Calculated properties

| compound | space group | case | theory | remark | result |
|---|---|---|---|---|---|
| Ru2CoAl2 | I4/mmm | (001) surface, 21.1 Å film | r²SCAN | - | WF 3.27 eV |
| LaNi2ZnAl4 | Immm, #71 | - | r²SCAN | metallic, and in good metals electrons carry most of the heat | B/G 1.67; longitudinal wave speed c_L 5.75 km/s; transverse sound velocity 3.32 km/s; Debye sound velocity v_D 3.69 km/s; Debye temperature T_D 428 K; theoretical minimum κ_L 1.0 W m-1 K-1 |
| delafossite CuScO2 | R-3m | holes | r2SCAN + spin-orbit coupling | - | maximum S²σ/τ at 300 K 51 ×10¹⁰ W/(m K² s); maximum S²σ/τ at 600 K 73 ×10¹⁰ W/(m K² s); maximum S²σ/τ at 900 K 82 ×10¹⁰ W/(m K² s) |
| MnVO(PO4) | P-1, #2 | - | r2SCAN+U | - | phonon contribution to the Helmholtz free energy (T = 50 K) 85 meV/atom; phonon contribution to the Helmholtz free energy (T = 100 K) 84 meV/atom; phonon contribution to the Helmholtz free energy (T = 200 K) 77 meV/atom; phonon contribution to the Helmholtz free energy (T = 298 K) 63 meV/atom; phonon contribution to the Helmholtz free energy (T = 600 K) -10 meV/atom; phonon contribution to the Helmholtz free energy (T = 1000 K) -159 meV/atom |